Simulation summary

r2SCAN meta-GGA gives CaMg10Ag2 [Fmmm] a stiffness matrix element C11 of 82.5 GPa, a stiffness matrix element C12 of 23.1 GPa, a stiffness matrix element C13 of 24.9 GPa, a stiffness matrix element C22 of 65.0 GPa, a stiffness matrix element C23 of 38.8 GPa and a stiffness matrix element C33 of 67.9 GPa.